{"compound": "ordered Ta₁.₅Nb₀.₅Se", "space_group": "No. 99", "method": "r2SCAN+D4", "cell volume [Å³]": 114.4, "number of atoms in the cell": 6}
{"compound": "half-Heusler LiMgBi", "method": "r2SCAN meta-GGA", "unit cell volume (Z = 4) [Å³]": 312.3}
{"compound": "Be3 Hg1 S1 Te3", "space_group": "No. 38", "method": "r2SCAN meta-GGA", "volume of the unit cell (Z = 2) [Å³]": 373.6, "volume per atom [Å³]": 23.35}
{"compound": "B1 Ca1 Co2 P1", "space_group": "No. 107", "method": "HSE06 hybrid DFT", "unit cell volume [Å³]": 133.0, "number of formula units Z": 2}